DFT results

Formula  Space group  Method  Remark  Result
orthorhombic GaGe2La2  Cmcm  r²SCAN  -  volume of the unit cell 499.6 Å³; number of atoms in the cell 20; volume per atom 24.98 Å³
monoclinic K2MgNp2Se6  C2/m  r2SCAN+rVV10  -  volume of the unit cell (22 atoms) 668.8 Å³
rhombohedral Al2AsB3P4  R3m  r²SCAN  -  volume of the unit cell (hexagonal axes) 464.4 Å³; number of formula units Z 3
cubic Al3ClK4O12Si3  P-43n  r²SCAN  -  volume of the unit cell 799.9 Å³; number of formula units Z 2; volume per atom 17.39 Å³
rhombohedral HfMgO6ScTi  R3  r²SCAN  -  volume of the unit cell (hexagonal axes) 337.5 Å³; number of formula units Z 3; volume per atom 11.25 Å³
tetragonal BaGeSiZn2  I4mm  r²SCAN  -  volume of the unit cell (Z = 2) 209.8 Å³
triclinic niobium(V) oxide  P-1  r2SCAN+D3(BJ)  doubtful: a label or description may not fit the structure that was computed  volume of the unit cell 91.04 Å³; number of atoms in the cell 7; volume per atom 13.01 Å³
orthorhombic Ba2MnS3  Pnma  r²SCAN  -  volume of the unit cell 656.6 Å³; number of atoms in the cell 24